GaHf3 (Pm-3n, cubic) was studied in PET-OMAD-S (machine-learned potential), where its cell volume V equals 157.0 Å³ and its number of atoms in the cell equals 8.
CuCaO2 (Cmmm, orthorhombic) was studied in PET-OMat-S (machine-learned potential), where its cell volume V (8 atoms) equals 96.08 Å³.
Within r2SCAN, ordered Cd0.25Hg0.25Zn0.5Se (R3m, rhombohedral) is found to have a cell volume V (hexagonal axes, 24 atoms) of 620.6 Å³ and a volume per atom of 25.86 Å³.
Within r2SCAN, Ga4CuRu3 (R-3m, rhombohedral) is found to have a cell volume V (hexagonal axes) of 321.9 Å³ and a number of atoms in the cell of 24.
Within r2SCAN+U+rVV10, Mn2CdO4 (I4_1/amd, tetragonal) is found to have a cell volume V of 332.4 Å³, a number of atoms in the cell of 28 and a volume per atom of 11.87 Å³.
Within r2SCAN+rVV10, BeTe (F-43m, cubic) is found to have a cell volume V (8 atoms) of 179.1 Å³.
K2Tl3Mo2I11 (C2/m) was studied in r2SCAN+rVV10, where its cell volume V equals 1513 Å³ and its number of atoms in the cell equals 36.
rock-salt CdTe was studied in PBE, where its cell volume V equals 230.0 Å³ and its number of formula units Z equals 4.
Within PBEsol, Al2Ni2Co4NbTi3 (Cm, monoclinic) is found to have a cell volume V (Z = 2) of 304.2 Å³.
Within EAM (force field), Fe2Co3PdNi2 (Pmm2) is found to have a cell volume V (Z = 1) of 94.00 Å³.
HfZrGeN (P-6m2) was studied in PBEsol, where its cell volume V equals 121.5 Å³, its number of atoms in the cell equals 8 and its volume per atom equals 15.19 Å³.
Within RPBE, ordered InP0.5Sb0.5 (P3m1, trigonal) is found to have a cell volume V (4 atoms) of 130.8 Å³.
Within r2SCAN, RhNi9Ti2 (P4/mmm, tetragonal) is found to have a cell volume V of 137.4 Å³ and a number of formula units Z of 1.
RuMoNb2 (P4/mmm, tetragonal) was studied in LDA, where its cell volume V (4 atoms) equals 62.00 Å³ and its volume per atom equals 15.50 Å³.
Within r2SCAN, Cu4ZrHf (F-43m, cubic) is found to have a cell volume V of 352.6 Å³ and a number of formula units Z of 4.
InAl2PdRh2Zr3 (Amm2, orthorhombic) was studied in MS-PBEl, where its cell volume V (Z = 2) equals 322.4 Å³.
Within LDA, HfAlB4 (Pmmm) is found to have a cell volume V of 53.53 Å³ and a number of formula units Z of 1.
Within MACE-MPA-0 (machine-learned potential), ordered Ta0.5Nb0.5C (R-3m, rhombohedral) is found to have a cell volume V (hexagonal axes, 12 atoms) of 135.9 Å³ and a volume per atom of 11.32 Å³.
Zr3Zn2O8 (C2/m, monoclinic) was studied in SevenNet-l3i5 (machine-learned potential), where its cell volume V equals 345.5 Å³ and its number of formula units Z equals 2.
Within EAM (force field), γ-CuTi is found to have a cell volume V (Z = 2) of 59.38 Å³ and a volume per atom of 14.84 Å³.
Within MACE-MPA-0+D3(BJ) (machine-learned potential), Sn4HfS10 (P-3m1, trigonal) is found to have a cell volume V (Z = 1) of 330.3 Å³.
Within r2SCAN, CoYSb2 (P4/nmm, tetragonal) is found to have a cell volume V of 178.2 Å³ and a number of formula units Z of 2.
Within r2SCAN, CsBaZnF6 (Imma) is found to have a cell volume V (Z = 4) of 677.2 Å³.
Within PBE+D3, In2Ba3O3Se3 (Imm2, orthorhombic) is found to have a cell volume V (Z = 2) of 565.5 Å³.